[r²SCAN] SrPtGe2 [R-3m, no. 166]: width of the hyperbolic region = 0.00 eV, mean ε2 over 800–2500 nm (interband only, no Drude term) = 17
[r²SCAN] Ti5GeSb3 [P63/mcm]: average volume per atom = 18 Å³/atom
[r²SCAN] Y3CuGa3Sn2 [P-62m, no. 189]: modulus of elasticity in shear = 38.4 GPa, elastic modulus = 98.1 GPa, lateral contraction ratio ν = 0.28, density ρ = 6.56 g/cm³, bulk modulus (K) = 73.1 GPa, universal anisotropic index = 0.48
[r²SCAN] AlTi2O4 [Fd-3m, no. 227]: average C_abs/V of a small sphere in water (λ = 700–1350 nm) = 13.6 μm² per μm³, average C_abs/V of a small sphere in water (λ = 400–700 nm) = 37.8 μm² per μm³
[r2SCAN with HSE06 band edges] chalcopyrite BeSnP2, interstitial tin: unpaired-spin count for q = +3 = 1, unpaired-spin count for q = +2 = 0.00, unpaired-spin count for q = 0 = 0.00
[r²SCAN] SrCd2ZnF8 [P-1, no. 2]: dNN(Zn–F) = 1.92 Å, dNN(Cd–F) = 2.24 Å, dNN(Sr–F) = 2.40 Å
[r2SCAN+rVV10 with HSE06 band edges] TaN (10-10) [P-6m2]/orthorhombic GeAsSe (001), coincidence cell 2 (remark: this method failed a lab check: a barrier's change between two metals on one substrate): Schottky barrier to the conduction band = 1.73 eV, Schottky barrier to the valence band = 0.552 eV
[GGA-PBEsol] ScZr2NbO8 [I-4, no. 82]: static k value = 48